| crystal | space group | system | functional | result |
|---|---|---|---|---|
| Sc8Pt4Cu2ZnCd | P2/m | -0.8% biaxial strain in the (001) plane | r2SCAN | maximum distance from Pt to its first-shell neighbors 3.329 Å; lattice strain Δd/d_0 of the (001) planes 0.755 % |
| Pt5Zn3 | Cmmm, no. 65 | under uniaxial strain of +2% in the [001] direction | r2SCAN | maximum distance from Pt to its first-shell neighbors 2.851 Å; mean lateral strain ε_lat -0.759 % |